DFT results

- Cu2 Gd1 O4 (space group I41/a): DFT (r2SCAN) gap slope with pressure -4.8 meV/GPa, calculated gap slope with log volume 0.81 eV, calculated least direct gap slope with log volume 0.59 eV, log moment slope with log volume 0.04, hydrostatic bulk modulus 167 GPa